First-principles data

[r2SCAN] CrRh₅Al₄ (space group P4/mmm, #123): E_form = -0.96 eV/atom
[r2SCAN+rVV10] Im3̄m W(110)/P4₂/mnm IrO₂(100) stack: interface separation energy = 5.02 J/m², minimum distance across the interface d_min = 2.03 Å, contact potential = -1.18 eV